Computed values

| compound | symmetry | functional | result |
|---|---|---|---|
| PdAuAl | No. 189 | r2SCAN+rVV10 | volume of the unit cell (Z = 3) 137.1 Å³ |
| MgHg2ZnS4 | I-42m | r2SCAN | unit-cell volume 374.4 Å³; number of formula units Z 2; volume per atom 23.40 Å³ |
| Ti4VGe3 | No. 140 | r2SCAN | unit cell volume 492.2 Å³; number of atoms in the cell 32 |
| ordered W0.5Mo0.5SO | No. 65 | PET-MAD-S 1.6 (machine-learned potential) | unit cell volume 173.0 Å³; number of atoms in the cell 12; volume per atom 14.42 Å³ |
| LuPd5Al2 | I4/mmm | PBEsol | unit-cell volume 242.3 Å³; number of atoms in the cell 16 |
| ZrSn2S6 | No. 163 | r2SCAN+D3(BJ) | cell volume 417.5 Å³; number of formula units Z 2 |
| LaPd3B2 | No. 191 | r2SCAN | unit cell volume (Z = 1) 87.00 Å³; volume per atom 14.50 Å³ |
| In2GeI8 | No. 12 | r2SCAN+rVV10 | volume of the unit cell 912.6 Å³; number of atoms in the cell 22; volume per atom 41.48 Å³ |
| PbCd2S3 | Imm2 | PBEsol | volume of the conventional unit cell 330.4 Å³; number of formula units Z 2 |
| alpha-elemental tin | - | PBE | unit-cell volume 292.1 Å³; number of atoms in the cell 8 |
| ordered Ni3Te1.5Se0.5 | No. 146 | MACE-MPA-0 (machine-learned potential) | unit cell volume (hexagonal axes, 30 atoms) 511.0 Å³ |
| Sb2Al2NAs3 | No. 115 | SevenNet-l3i5 (machine-learned potential) | cell volume (Z = 1) 193.3 Å³; volume per atom 24.16 Å³ |
| Ho3AuO6 | No. 2 | r2SCAN | unit-cell volume 132.8 Å³; number of atoms in the cell 10 |
| ErCrCoSi2 | No. 129 | r2SCAN | unit cell volume (10 atoms) 154.9 Å³ |
| LaGa2Al4 | No. 65 | r2SCAN | cell volume (Z = 2) 269.2 Å³; volume per atom 19.23 Å³ |
| Rb2LuF4 | No. 139 | r2SCAN+rVV10 | cell volume V (14 atoms) 379.7 Å³ |